| Crystal | Symmetry | Theory | Optical birefringence from the HSE06 hybrid functional | n (HSE06) |
|---|---|---|---|---|
| NaLiZn2Sb2 | P-4m2 | HSE06, on the structure from r2SCAN+rVV10, of the electrons alone, at long wavelengths | 0.004 | 3.682 |
| calcium metatantalate | P-31m | HSE06, on the structure from r2SCAN, of the electrons alone, at long wavelengths | 0.298 | 1.935 |
| rhombohedral perovskite barium cerate | - | HSE06, on the structure from r2SCAN, of the electrons alone, at long wavelengths | 0.039 | 2.100 |